Simulation summary

HSE06 hybrid DFT run on GeTeSe (Se fraction 0.067) [R3m], random alloy finished: separation between the VBM and the conduction-band edge close to wave vector (0.37, 0, 0.44) = 0.98 eV, energy gap to the conduction band edge at the zone-boundary point k = (0, 0, 1.5) = 1.11 eV
HSE06 hybrid DFT run on (Ag0.25Cu0.75)2ZnSiS4 [Pc], random alloy finished: separation between the VBM and the conduction-band edge close to wave vector (0.42, 0.02, −0.44) = 3.37 eV
HSE06 hybrid DFT run on Cu2ZnSi0.375Ge0.625S4 [Pmn21], random alloy finished: separation between the VBM and the conduction-band edge close to wave vector (0, 0, 0.4) = 2.30 eV, separation between the VBM and the conduction-band edge close to wave vector (0, 0.5, 0.34) = 2.42 eV